Calculated properties

## CuCoMnF6 (P1, No. 1)
r²SCAN+U results
conventional cell volume: 216.9 Å³
number of formula units Z: 2